DFT results

HSE06+SOC gives p-type carriers in Sn2TeSe6 (C2/m) an absolute Seebeck coefficient S(T = 600 K) at doping level N = 1e+18 cm⁻³ of 500 uV/K, an absolute Seebeck coefficient S(T = 600 K) at doping level N = 1e+19 cm⁻³ of 400 uV/K, an absolute Seebeck coefficient S(T = 600 K) at doping level N = 1e+20 cm⁻³ of 213 uV/K and an absolute Seebeck coefficient S(T = 600 K) at doping level N = 1e+21 cm⁻³ of 60 uV/K. r2SCAN+rVV10 with HSE06 band edges gives Ga2O3(10-11) (R-3c) covered by SrCaGe(100) (Pnma) a barrier height for holes going from SrCaGe to Ga2O3 of 3.92 eV and a barrier height for electrons going from Ga2O3 to SrCaGe of 0.14 eV. r2SCAN+U gives Li4CoTiO6 (C2) a main component V_zz of the EFG tensor at Co of 14.8 ×10²¹ V/m², an electric field gradient asymmetry η at the cobalt nucleus of 0.16, a Co NQCC (absolute value) of 150 MHz, a max. NQR freq. (Co) of 32.1 MHz, a main component V_zz of the EFG tensor at Ti of 1.61 ×10²¹ V/m² and an electric field gradient asymmetry η at the titanium nucleus of 0.06. r2SCAN+rVV10 gives a-In20.1Ge10.6Ga7.2O62.1 (remark: a learned potential made the glass) a harmonic c_V at 500 K of 0.486 J g⁻¹ K⁻¹ and a harmonic c_V at 600 K of 0.502 J g⁻¹ K⁻¹. r2SCAN+rVV10 predicts that Ti2NbSe6 (C2/m) (remark: metallic, and in good metals electrons carry most of the heat) has a B/G of 1.98, a longitudinal wave velocity of 3.41 km/s, a transverse wave speed c_T of 1.87 km/s, an average sound velocity of 2.09 km/s, a Θ_D of 220 K and a minimum lattice thermal conductivity of 0.50 W/(m·K). DFT (r2SCAN) predicts that Mn3Ni2 (P4/mmm) (remark: metallic, and in good metals electrons carry most of the heat) has a B/G of 1.56, a longitudinal wave velocity of 5.70 km/s, a transverse wave speed c_T of 3.35 km/s, an average sound velocity of 3.71 km/s, a Θ_D of 472 K and a minimum lattice thermal conductivity of 1.3 W/(m·K). r2SCAN+rVV10 predicts that Rb2PdCl4 (P4/mmm) has an E above hull of 0.0 meV per atom, a cohesive energy (E_coh) of 3.29 eV atom⁻¹ and a mass density of 3.17 g/cc. r2SCAN+U and HSE06 gives MgV5O12 (P1) a frequency of the highest polar LO mode of 1041 cm⁻¹. DFT (r2SCAN) predicts that Sc3Ta2WC6 (C2/m) has a 3d-projected local density of states at the Fermi level per eV per scandium atom of 0.14, a 5d-projected local density of states at the Fermi level per eV per tantalum atom of 0.21, a 5d-projected local density of states at the Fermi level per eV per tungsten atom of 0.41 and a 2p-projected local density of states at the Fermi level per eV per carbon atom of 0.15. r2SCAN with HSE06 band edges gives interstitial Ga in InGa7N8 (Cm) a luminescence band width at 300 K for capture of a hole by the defect with charge +2 of 0.51 eV. hybrid DFT (HSE06) predicts that an interstitial Pt atom in a-Al2O3 (remark: this method missed its lab check; a learned potential made the glass; often inside a band) has a standard deviation of the vertical +2 → +3 trap level above the valence band edge, taken over sites of 0.20 eV. DFT (r2SCAN) gives MnFe2Al3 (Pmmm) a rigidity modulus of 73 GPa. DFT (r2SCAN) gives CaMg2Ga10 (Fmmm) a real part of the dielectric constant at a wavelength of 633 nm of -30 and an ε″(633 nm) of 33. DFT (r2SCAN) predicts that Y3IrSe2 (Fddd) has a 4d-projected local density of states at the Fermi level per eV per yttrium atom of 0.89, a 5d-projected local density of states at the Fermi level per eV per iridium atom of 0.12 and a 4p-projected local density of states at the Fermi level per eV per selenium atom of 0.13. r2SCAN+SOC gives p-type carriers in TlTbSe2 (R-3m) an absolute Seebeck coefficient S(T = 300 K) at doping level N = 1e+18 cm⁻³ of 335 uV/K, an absolute Seebeck coefficient S(T = 300 K) at doping level N = 1e+19 cm⁻³ of 154 uV/K and an absolute Seebeck coefficient S(T = 300 K) at doping level N = 1e+20 cm⁻³ of 45 uV/K. r2SCAN with HSE06 band edges gives O vacancy in bridgmanite (MgSiO3) (Pnma) (site 8d at 0.2 0.55 0.7) a zero-phonon transition energy for hole capture by the q = +1 defect of 4.04 eV, an E_rel (h⁺ capture at q = +1) of 1.74 eV, a mean phonon energy ħω for hole capture at q = +1 of 78 meV, a Huang–Rhys factor S (lower bound, hole capture, q = +1) of 22.3, a classical barrier ΔE_b for non-radiative hole capture in the +1 charge state of 0.76 eV and an emission maximum assuming radiative hole capture by a center of charge +1 of 2.30 eV. DFT (r2SCAN) gives SrCaU2O8 (R-3m) a rigidity modulus of 61.2 GPa, a modulus of elasticity in tension of 162 GPa, a Poisson ratio of 0.32, a mass density of 7.66 g/cc, a bulk modulus of elasticity of 150 GPa and a universal anisotropic index of 1.0. DFT (r2SCAN) gives Cs2AgPtO4 (Amm2) a magnetic moment per atom of 0.00 μB per atom. r2SCAN+SOC gives holes in Hg3SeS2 (Cc) (remark: The undoped crystal's own electrons and holes change the coefficient by 10 μV/K or more up to 10¹⁹ per cm³ at 300 K, up to 10²⁰ at 600 K and up to 10²⁰ at 900 K, and the second set's often at heavier doping and lower temperature too. Those values, of which some even have their sign reversed, hang on the overlap, and on giving electrons and holes the same relaxation time. r2SCAN can close a real gap) an absolute Seebeck coefficient S(T = 900 K) at doping level N = 1e+18 cm⁻³ of -29 uV/K, an absolute Seebeck coefficient S(T = 900 K) at doping level N = 1e+19 cm⁻³ of -3 uV/K, an absolute Seebeck coefficient S(T = 900 K) at doping level N = 1e+20 cm⁻³ of 179 uV/K and an absolute Seebeck coefficient S(T = 900 K) at doping level N = 1e+21 cm⁻³ of 127 uV/K. r2SCAN+rVV10 gives SrLaAgS3 (P21/m) (at 300 K) a lattice contribution to the thermal conductivity along a within one grain of size 100 nm of 0.88 W/(m·K), a lattice thermal conductivity κ_L of an individual 100 nm crystallite along the b axis of 1.2 W/(m·K) and a lattice thermal conductivity along the c axis within a single 100 nm grain of 0.80 W/(m·K). DFT (r2SCAN) gives Cu2HfTe2Se (C2/m) a m*_h,b of 0.23 mₑ, an effective mass of holes at 30° to the c-axis of 1.8 mₑ and a hole mass along an axis tilted 16° from [101] of 2.2 mₑ. HISS gives WRu2Cu (Fm-3m) a mean atomic volume of 13.5 Å3/atom. DFT (r2SCAN) predicts that Sc3Au4 (I4/mmm) has a ħω_p of 3.66 eV, an rms electron group velocity at E_F of 4.91 ×10⁵ m/s, a ρ_0 × λ of 19.2 ×10⁻¹⁶ Ω m², an ω_p,min of 2.84 eV, a highest plasma frequency ω_p in any direction of 4.00 eV and a figure of merit ρλ along the optimal transport axis of 16.0 ×10⁻¹⁶ Ω m². r2SCAN+SOC predicts that Cs4SnBr6 (R-3c) has a valence-band spin-splitting energy of 0.00 meV, a coefficient α of the SOC-induced valence-band spin splitting of 0.00 eV Å, a magnitude of the conduction-band spin splitting of 0.00 meV and a spin-splitting coefficient α_CB of 0.00 eV Å.